DFT results

Crystal	Symmetry	Functional	Remark	Result
Ge2SiAs3	C2/m	r2SCAN+rVV10	-	net moment per formula unit 0.00 μB
MgZn9Al2	I41/amd	r2SCAN	-	net magnetic moment 0.00 μB per formula unit
CsAgPH	Pnma	r2SCAN	-	net moment 0.00 μB/formula unit
CoNiF4	Cmmm	PBE	-	total spin moment per formula unit 1.00 μB
Li3Zn2In3Se4S4	P21/m	r2SCAN+rVV10	-	total spin moment 0.00 μB per formula unit
Pa8ZrS17	C2/m	r2SCAN	-	magnetic moment 10.00 μB/formula unit
Co3TeO5	I4/mmm	r2SCAN+U+rVV10	the magnetic order is undecided	total moment μ_tot 0.00 μB per formula unit
Tl6PbI8	Fm-3m	r2SCAN+rVV10	-	total spin moment 0.00 μB/formula unit
Y2Mn3CoPb4	P-4m2	PBEsol	not the ground state; doubtful: two programs disagree under PBEsol	magnetic moment 8.69 μB per formula unit
RbMoCl6	R-3m	r2SCAN	another spin order may be lower	net magnetic moment 1.00 μB/formula unit
Li3CuMo2O8	R-3m	r2SCAN	-	net magnetic moment 0.00 μB per formula unit
Li2Cu2O3	Immm	r2SCAN	-	magnetic moment per formula unit 0.00 μB
NaMgAu5	I-4m2	r2SCAN	-	net moment m per formula unit 0.00 Bohr magnetons
Y7ZnZr8N16	P-1	r2SCAN	-	net magnetic moment 0.00 μB/formula unit
HfNiBe	P-6m2	LDA	-	total spin moment per formula unit 0.00 μB
Cs2Mn2V3O11	Cm	r2SCAN+U	-	total magnetic moment per formula unit 0.00 μB
RhAu3Cd4	P4/mmm	LDA	-	magnetic moment 0.00 μB per formula unit
GdFeO3-type YTiO3	-	HSE06+D3	-	net moment per formula unit 1.0 μB
Ca3MgNb2O9	P3c1	r2SCAN	-	total spin moment 0.00 μB/formula unit
Li2Mo2N3S	P3m1	r2SCAN+rVV10	-	total magnetic moment per formula unit 0.00 μB
Ta3OsRu2Fe3Zn3	Imm2	HISS	another spin order may be lower	magnetic moment per formula unit 4.24 μB
SrPtIn4	Cmcm	r2SCAN	-	net magnetic moment 0.00 μB per formula unit
Sc2Au17	R-3m	r2SCAN	-	total spin moment per formula unit 0.93 μB
Ca2Mg	Cmcm	r2SCAN	-	net magnetic moment 0.16 μB per formula unit